Computed values

Ti4Rh4As3P (P-43m)
functional: r2SCAN meta-GGA
cell volume V: 197.9 Å³
number of formula units Z: 1
volume per atom: 16.49 Å³

TiPtAl₅ (No. 123)
functional: SCAN
cell volume V: 112.9 Å³
number of formula units Z: 1

CdAsP (No. 5)
functional: DFT (PBEsol)
cell volume V: 244.5 Å³
number of atoms in the cell: 12

FeNi₂Al₃ (No. 164)
functional: r2SCAN meta-GGA
cell volume V: 70.98 Å³
number of formula units Z: 1